DFT results

With r2SCAN+rVV10, we obtain for Cu₂TeI₄ in I4/m an energy above the ground-state hull of 57 meV/atom, a cohesive energy of 2.49 eV atom⁻¹, a volumetric mass density of 5.67 g/cc and a formation enthalpy with spin-orbit coupling of -0.114 eV atom⁻¹.
Calculations on Mn₂MgCuBa₂F₁₄ in P1̄ with r2SCAN+U yield an energy above the ground-state hull of 26 meV/atom and a volumetric mass density of 4.65 g/cc.
With r2SCAN+U, we obtain for CeMnAs₂O₈ in I4̄m2 an energy above the ground-state hull of 22 meV/atom and a volumetric mass density of 5.06 g/cc.
With r2SCAN+rVV10, we obtain for C10H8Cl4O6Pb in C2/c an energy above the ground-state hull of 291 meV/atom, a cohesive energy of 4.70 eV atom⁻¹, a volumetric mass density of 2.40 g/cc and a formation enthalpy with spin-orbit coupling of -0.510 eV atom⁻¹.
Calculations on Ag₅NpBr₁₂ (silver neptunium bromide) in P1̄ with r2SCAN+rVV10 yield an energy above the ground-state hull of 5 meV/atom, a cohesive energy of 2.84 eV atom⁻¹ and a volumetric mass density of 5.63 g/cc.
Calculations on BiMnIn2S6 in P-1 with DFT-r2SCAN yield an energy above the ground-state hull of 94 meV/atom, a cohesive energy of 3.44 eV atom⁻¹, a volumetric mass density of 4.73 g/cc and a formation enthalpy with spin-orbit coupling of -0.601 eV atom⁻¹.
Calculations on 2H-VS₂ with r2SCAN+rVV10 yield an energy above the ground-state hull of 14 meV/atom, a cohesive energy of 4.75 eV atom⁻¹ and a volumetric mass density of 3.59 g/cc.
Calculations on TlFeS₂ (thallium iron sulfide) in C2/m with DFT-r2SCAN yield an energy above the ground-state hull of 0.0 meV/atom, a cohesive energy of 3.74 eV atom⁻¹, a volumetric mass density of 5.49 g/cc and a formation enthalpy with spin-orbit coupling of -0.540 eV atom⁻¹. In the lab, TlFeS2 (raguinite) shows a density of 6.33 g/cm³ (from X-ray cell).
Calculations on C9H10N2OS in P21 with r2SCAN+rVV10 yield an energy above the ground-state hull of 304 meV/atom, a cohesive energy of 4.72 eV atom⁻¹ and a volumetric mass density of 1.43 g/cc.
Calculations on SnTeS₄ in P2/m with r2SCAN+rVV10 yield an energy above the ground-state hull of 57 meV/atom, a cohesive energy of 3.25 eV atom⁻¹, a volumetric mass density of 4.33 g/cc and a formation enthalpy with spin-orbit coupling of -0.193 eV atom⁻¹.
Calculations on ErP5O14 in C2/c with DFT-r2SCAN (remark: 4f levels left out) yield an energy above the ground-state hull of 0.0 meV/atom and a volumetric mass density of 3.57 g/cc.
Calculations on GeSbSe in Pnna with r2SCAN+rVV10 yield an energy above the ground-state hull of 14 meV/atom, a cohesive energy of 3.33 eV atom⁻¹, a volumetric mass density of 5.10 g/cc and a formation enthalpy with spin-orbit coupling of -0.147 eV atom⁻¹.